{"compound": "ZrCeBa₂S₆", "space_group": "P2₁/c, monoclinic", "method": "r2SCAN+rVV10", "volume of the unit cell [Å³]": 531.6, "number of formula units Z": 2}
{"compound": "Y₂GeSe₄", "space_group": "Fd3̄m, cubic", "method": "r2SCAN+rVV10", "volume of the unit cell [Å³]": 1610, "number of formula units Z": 8}
{"compound": "B2 CoAl", "space_group": "Pm-3m", "method": "r2SCAN meta-GGA", "volume of the unit cell [Å³]": 22.46, "number of atoms in the cell": 2}
{"compound": "InCsI₂", "space_group": "C2/c, monoclinic", "method": "PET-OMat-S (machine-learned potential)", "volume of the unit cell [Å³]": 875.1, "number of atoms in the cell": 16}
{"compound": "Hf3V2Al3", "space_group": "P63/mcm", "method": "DFT (PBEsol)", "volume of the unit cell [Å³]": 272.3, "number of atoms in the cell": 16}
{"compound": "Au₁₁Cu₂K₃", "space_group": "P2₁/m, monoclinic", "method": "DFT (PBEsol)", "volume of the unit cell [Å³]": 654.1, "number of atoms in the cell": 32}
{"compound": "In₄PSb₃", "space_group": "R3m, rhombohedral", "method": "PET-OMat-S (machine-learned potential)", "volume of the unit cell (hexagonal axes) [Å³]": 814.6, "number of formula units Z": 3}
{"compound": "Sn₂Se₂S", "space_group": "Pm, monoclinic", "method": "DFT-LDA", "volume of the unit cell (Z = 2) [Å³]": 235.4}
{"compound": "Te", "space_group": "Pm-3m", "method": "HSE06 hybrid DFT", "volume of the unit cell (1 atom) [Å³]": 31.46, "volume per atom [Å³]": 31.46}
{"compound": "SnGa₄Se₇", "space_group": "Pc, monoclinic", "method": "r2SCAN meta-GGA", "volume of the unit cell (24 atoms) [Å³]": 650.2}
{"compound": "FeCs₃F₆", "space_group": "Fm3̄m, cubic", "method": "DFT (PBE)", "volume of the unit cell (40 atoms) [Å³]": 893.4}
{"compound": "CoMo₂Ge", "space_group": "F4̄3m, cubic", "method": "SevenNet-0 (machine-learned potential)", "volume of the unit cell [Å³]": 231.8, "number of formula units Z": 4}
{"compound": "NbLi₂F₆", "space_group": "C2/m, monoclinic", "method": "r2SCAN meta-GGA", "volume of the unit cell [Å³]": 190.7, "number of atoms in the cell": 18, "volume per atom [Å³]": 10.59}
{"compound": "CrAlGeSe₅", "space_group": "P2/c, monoclinic", "method": "r2SCAN+rVV10", "volume of the unit cell (Z = 8) [Å³]": 1633}
{"compound": "wolframite-type MoMgO₄", "method": "HSE06 hybrid DFT", "volume of the unit cell [Å³]": 130.2, "number of formula units Z": 2, "volume per atom [Å³]": 10.85}
{"compound": "cinnabar HgTe", "space_group": "P3₁21, trigonal", "method": "rVV10", "volume of the unit cell (Z = 3) [Å³]": 196.8}
{"compound": "Ga₂In₂As₃F₃", "space_group": "R3, rhombohedral", "method": "DFT-LDA", "volume of the unit cell (hexagonal axes, Z = 3) [Å³]": 650.3}
{"compound": "HgPb₃Te₄", "space_group": "Cmmm, orthorhombic", "method": "PET-MAD-S 1.6 (machine-learned potential)", "volume of the unit cell [Å³]": 537.1, "number of formula units Z": 2}
{"compound": "CaB₂O₄", "space_group": "Cc, monoclinic", "method": "DFT (PBE)", "volume of the unit cell [Å³]": 258.4, "number of atoms in the cell": 28}
{"compound": "TiSi", "space_group": "Fm-3m", "method": "DFT-LDA", "volume of the unit cell [Å³]": 124.2, "number of formula units Z": 4, "volume per atom [Å³]": 15.53}
{"compound": "Mg₂Pb₂S₃Se", "space_group": "Pmm2, orthorhombic", "method": "HSE06 hybrid DFT", "volume of the unit cell (8 atoms) [Å³]": 237.2}
{"compound": "B1 ZrN", "method": "DFT-LDA", "volume of the unit cell (Z = 4) [Å³]": 92.46}
{"compound": "Cd₃PSb", "space_group": "Pmm2, orthorhombic", "method": "DFT (PBEsol)", "volume of the unit cell (Z = 1) [Å³]": 131.4}
{"compound": "Cd2ZnTe3", "space_group": "P3m1", "method": "DFT (PBE)", "volume of the unit cell (6 atoms) [Å³]": 204.3, "volume per atom [Å³]": 34.05}
{"compound": "L11 PtPd", "space_group": "R-3m", "method": "EAM (force field)", "volume of the unit cell (hexagonal axes, Z = 3) [Å³]": 88.36, "volume per atom [Å³]": 14.73}
{"compound": "Ti₃NbSi₄", "space_group": "Pm, monoclinic", "method": "DFT (PBEsol)", "volume of the unit cell [Å³]": 117.2, "number of formula units Z": 1}
{"compound": "wurtzite LiCl", "method": "DFT (PBEsol)", "volume of the unit cell (Z = 2) [Å³]": 80.53}
{"compound": "Ge₃SeTe₂", "space_group": "Immm, orthorhombic", "method": "r2SCAN0", "volume of the unit cell (12 atoms) [Å³]": 297.9}
{"compound": "GaCuBe₂S₄", "space_group": "I4̄2m, tetragonal", "method": "r2SCAN meta-GGA", "volume of the unit cell (16 atoms) [Å³]": 262.8}
{"compound": "cubic CaSiO₃ perovskite", "space_group": "Pm3̄m, cubic", "method": "PET-OMat-S+D3(BJ) (machine-learned potential)", "volume of the unit cell (5 atoms) [Å³]": 45.93}
{"compound": "TaCrAl10", "space_group": "P312", "method": "DFT (PBEsol)", "volume of the unit cell [Å³]": 183.1, "number of formula units Z": 1, "volume per atom [Å³]": 15.26}
{"compound": "Al₈As₇P", "space_group": "F4̄3m, cubic", "method": "r2SCAN+rVV10", "volume of the unit cell [Å³]": 1436, "number of formula units Z": 4}